Computed values

- orthorhombic Ag2CuAsS4 [Aem2]: MACE-MPA-0 (machine-learned potential) atomic volume 21 Å³/atom